First-principles data

Q: What does r2SCAN+rVV10 with HSE06 band edges give for the hexagonal MoTe2(0001)/YI3(0001) heterojunction?
A: The VBM of MoTe2 relative to YI3 is 1.55 eV and the CBM of MoTe2 relative to YI3 is -0.62 eV.

Q: What does r2SCAN+rVV10 with HSE06 band edges give for the rhombohedral Al2O3(11-23)/CdP2(100) heterojunction?
A: The VBM of Al2O3 relative to CdP2 is -3.03 eV and the CBM of Al2O3 relative to CdP2 is 3.04 eV.

Q: What does r2SCAN+rVV10 with HSE06 band edges give for the InN(11-20)/CrN(100) heterojunction?
A: The VBM of InN relative to CrN is -0.48 eV and the CBM of InN relative to CrN is -1.41 eV.

Q: What does r2SCAN+rVV10 with HSE06 band edges give for the RbSmSe2(10-14)/BaBr2(001) heterojunction (remark: 4f levels left out)?
A: The VBM of RbSmSe2 relative to BaBr2 is 1.43 eV and the CBM of RbSmSe2 relative to BaBr2 is -1.25 eV.

Task: estimate the r2SCAN+rVV10 with HSE06 band edges result for Fm-3m Rb2S(111) on R-3c Al2O3(0001).
Answer: VBM of Rb2S relative to Al2O3 2.21 eV and CBM of Rb2S relative to Al2O3 -3.03 eV

Task: estimate the r2SCAN+rVV10 with HSE06 band edges result for Fm-3m NaF(100) on R-3 SbI3(10-11).
Answer: VBM of NaF relative to SbI3 -2.41 eV and CBM of NaF relative to SbI3 4.24 eV

Task: estimate the r2SCAN+rVV10 with HSE06 band edges result for Pnna GeAsSe(001) on P21/c TaON(100).
Answer: VBM of GeAsSe relative to TaON 1.32 eV and CBM of GeAsSe relative to TaON 0.52 eV

Q: What does r2SCAN+rVV10 with HSE06 band edges give for P4/nmm BaHI(001) on R-3c MgCO3(10-14)?
A: The VBM of BaHI relative to MgCO3 is 2.39 eV and the CBM of BaHI relative to MgCO3 is -1.27 eV.